HSE06 hybrid DFT gives Ti$_{2}$ScN (space group R3m) a calculated E$_{gap}$ of 0.0 eV.